Calculated properties

- yttrium aluminium monoclinic (Al<sub>2</sub>O<sub>9</sub>Y<sub>4</sub>), N<sub>O</sub> center, Wyckoff position 4e (0.43, 0.24, 0.62), at the chemical potential limit most favorable to the defect: r2SCAN with HSE06 band edges defect formation enthalpy with the Fermi energy at midgap 1.94 eV
- Sr3BiAlO6 [P21/c]: r²SCAN calculated minimum direct band gap 2.91 eV, calculated E<sub>g</sub> (with SOC) 1.88 eV
- Ga<sub>3</sub>Ta [Imm2]: r²SCAN bulk resistivity times mean free path along the axis where the product is largest 14.3 ×10⁻¹⁶ Ω m²
- BRe<sub>3</sub> [Cmcm]: BEEF-vdW formation enthalpy -0.21 eV atom⁻¹
- CuLaSi [P6<sub>3</sub>/mmc]: r²SCAN λ 0.23, percentage of the electron-phonon coupling constant λ from the three lowest branches 26 %, superconducting critical temperature T<sub>c</sub> 0.00 K, superconducting critical temperature T<sub>c</sub> (anisotropic calculation) 0.00 K, electronic specific heat coefficient γ including electron-phonon enhancement 2.5 mJ/(K² mol of formula units), N(E<sub>F</sub>) for both spins 0.28 per eV per atom
- Ga8Si [Cmce]: r²SCAN volume per atom 19.0 Å^3/atom
- K<sub>2</sub>PdSSe [Cm]: GGA-PBEsol formation enthalpy -0.92 eV atom⁻¹
- AlGe<sub>2</sub>LaPd [I-4m2]: r²SCAN theoretical density 7.08 g/cm³
- La<sub>2</sub>O<sub>5</sub>Pd<sub>2</sub> [P4<sub>2</sub>/m]: r²SCAN E above hull 0.0 meV atom⁻¹, cohesive energy E<sub>c</sub> 5.76 eV atom⁻¹, theoretical density 7.48 g/cm³ [measured: density 7.555 g/cm³ (powder, X-ray)]
- 2-MnP<sub>4</sub>, temperature: 300 K: r²SCAN 50% thermal conductivity accumulation frequency 149 cm⁻¹, 90% thermal conductivity accumulation frequency 276 cm⁻¹
- HIOPb [Pnma], S<sub>O</sub> center, in equilibrium with the host's decomposition products: r2SCAN with HSE06 band edges defect formation enthalpy with the Fermi energy at midgap 1.44 eV
- Cr2BrCl3 [Pm]: r2SCAN+U+rVV10 mean atoms-in-molecules (AIM) charge on Cr 1.34 e, mean atoms-in-molecules (AIM) charge on Br -0.61 e, mean atoms-in-molecules (AIM) charge on Cl -0.69 e
- Co<sub>4</sub>Ga<sub>9</sub>La<sub>11</sub> [Cmmm]: r²SCAN mean Bader basin volume V<sub>Bader</sub> of La 23.9 Å³, mean Bader basin volume V<sub>Bader</sub> of Co 18.7 Å³, mean Bader basin volume V<sub>Bader</sub> of Ga 26.6 Å³
- GeRhV [Pnma]: r²SCAN (remark: metallic, and in good metals electrons carry most of the heat) B/G 2.14, v<sub>l</sub> 5.63 km/s, shear wave velocity 3.02 km/s, Debye-averaged speed of sound 3.38 km/s, Debye temperature 411 K, minimum lattice thermal conductivity 1.1 W/mK
- Ag<sub>2</sub>GeSe<sub>4</sub>Sn [Pmn2<sub>1</sub>]: r2SCAN+rVV10 shifted to the HSE06 gap calculated absorption onset energy minus bandgap 0.19 eV, direct absorption edge (α = 10 μm⁻¹) 1.76 eV, direct absorption coefficient at 589 nm 21 per μm, ideal solar cell efficiency η (thickness L = 0.5 μm, direct absorption) 24.8 %
- AlCuDy [P-62m]: r²SCAN g(E<sub>F</sub>) 0.60 per eV per atom
- Zr3VIn2C2 [P3m1]: HSE N(E) within ~0.2 eV of E<sub>F</sub> 0.252 states/eV per atom
- K2LiCdBr5 [Cmc21]: r2SCAN+rVV10 electron effective mass m<sub>e</sub>* along the a direction 0.36 m₀, effective mass of electrons along the crystallographic b axis 0.44 m₀, conduction-band effective mass along c 0.52 m₀
- LaOsSi<sub>3</sub> [I4mm], lattice fixed to that of LaFeSi<sub>3</sub>: r²SCAN softest optical mode frequency at q = 0 (negative if unstable) 133.0 cm⁻¹
- C<sub>2</sub>CaO<sub>4</sub> [Pmna]: r²SCAN volume per atom 15.6 Å^3/atom
- hexagonal Pt<sub>2</sub>B(0001) grown on hexagonal Ta<sub>5</sub>N<sub>6</sub>(0001): r2SCAN+rVV10 separation work 3.39 J/m2, closest atomic contact across the interface 2.79 Å, work function difference (Pt<sub>2</sub>B minus Ta<sub>5</sub>N<sub>6</sub>) 1.40 eV
- C19H16ClRh [C2]: r2SCAN+rVV10 conduction-band effective mass at 17° from the normal to the (001) plane 6.7 m₀, effective mass of electrons along the crystallographic b axis 34 m₀, effective electron mass at 17° to the a direction 35 m₀
- CuMg<sub>4</sub>O<sub>5</sub> [C2/m], temperature: 300 K: r²SCAN 50% thermal conductivity accumulation frequency 89 cm⁻¹, 90% thermal conductivity accumulation frequency 331 cm⁻¹
- Sc<sub>5</sub>Sn (010) surface [Cmcm]: r²SCAN specific surface energy 1.13 J/m2